When H_{i} in LN-type ZnSnO3 (growth conditions giving the lowest defect formation energy) is calculated with r²SCAN with HSE06 band edges, the formation energy ΔE_f with the Fermi level at the center of the bandgap is -0.37 eV.
We ran r²SCAN on intermetallic SrZn2GaAl [Imm2, No. 44] and found that its strontium 4d density of states at the Fermi energy per eV per strontium atom is 0.41, its zinc 3d density of states at the Fermi energy per eV per zinc atom is 0.009, its gallium 4s density of states at the Fermi energy per eV per gallium atom is 0.025, its gallium 4p density of states at the Fermi energy per eV per gallium atom is 0.41 and its aluminum 3p density of states at the Fermi energy per eV per aluminum atom is 0.28.
We ran r²SCAN on double perovskite Sr2NdBiO6 and found that its 2p orbital population per O atom (occupied states) is 5.1 and its mean energy of the filled oxygen 2p states measured from the valence band edge is -1.23 eV.
We ran HSE06 on Cs2SnH6 [P-3m1] and found that its elastic modulus C13 is 5.56 GPa, its elastic modulus C33 is 15.66 GPa, its elastic modulus C44 is 7.08 GPa, its Poisson's ratio from the Hill-averaged bulk and shear moduli is 0.231, its isotropic aggregate V_P is 2.488 km/s and its polycrystalline transverse sound velocity is 1.471 km/s.
When strontium copper bismuth phosphide (SrCu4BiP2) [P4/mmm, No. 123] is calculated with r²SCAN, the absorption cross section per unit volume of a small sphere in water from 400 to 700 nm is 17 μm²/μm³ and the absorption cross section per unit volume of a small sphere in water from 700 to 1350 nm is 12 μm²/μm³.
We ran SCAN on ScCu3Ga2O6 [P-3m1] (remark: doubtful: it includes the strain energy of another functional's geometry) and found that its formation energy per atom is -1.9 eV/atom.
We ran r²SCAN on lanthanum bismuth telluride (La3Bi2Te) [Immm, No. 71] and found that its mass density is 7.39 g/cm³, its energy relative to competing phases is -1 meV per atom, its cohesive energy E_c is 4.62 eV/atom and its DOS(E_F) is 0.37 per eV per atom.
We ran r²SCAN on Na2Zr9O6N6 [C2/m] and found that its formation energy per atom is -2.4 eV/atom.